DFT results

Nb11Pd in P4/mmm was studied in r²SCAN, where its unit cell volume equals 424.8 Å³ and its number of atoms in the cell equals 24.

ZrGeO4 in I-4m2 was studied in GGA-PBE, where its cell volume V equals 153.9 Å³, its number of atoms in the cell equals 12 and its volume per atom equals 12.83 Å³.

Gd3SbO3 in C2/m was studied in SevenNet-l3i5 (machine-learned potential) (remark: not the ground state), where its unit-cell volume equals 549.2 Å³, its number of formula units Z equals 4 and its volume per atom equals 19.62 Å³.

Within AM05, KLuW2O8 in C2/c is found to have a unit-cell volume of 622.1 Å³ and a number of atoms in the cell of 48.

LiTiO(AsO4) in C2/c was studied in HSE06+D3, where its unit cell volume equals 350.1 Å³ and its number of atoms in the cell equals 32.

Within GGA-PBEsol, In4NSb3 in Pmm2 is found to have a volume of the conventional unit cell of 228.4 Å³ and a number of atoms in the cell of 8.

PdAg2Cu3Sn2 in Pm was studied in r²SCAN, where its cell volume V equals 128.5 Å³, its number of atoms in the cell equals 8 and its volume per atom equals 16.07 Å³.

Within rVV10, PbMn2Br6 in C2/m is found to have a unit cell volume of 541.5 Å³, a number of formula units Z of 2 and a volume per atom of 30.08 Å³.